{"compound": "Ti2WCu", "space_group": "P4/mmm", "method": "PET-OMAD-S (machine-learned potential)", "cell volume V (Z = 1) [Å³]": 59.28, "volume per atom [Å³]": 14.82}
{"compound": "Rb2Zn2SnTe4", "space_group": "#12", "method": "r2SCAN+rVV10", "cell volume V [Å³]": 603.4, "number of formula units Z": 2}
{"compound": "BaAg2F12", "space_group": "#115", "method": "PET-MAD-S 1.6+D3(BJ) (machine-learned potential)", "cell volume V (Z = 1) [Å³]": 239.7}
{"compound": "HfMoN2", "space_group": "#187", "method": "GGA-PBEsol", "cell volume V (Z = 1) [Å³]": 42.82}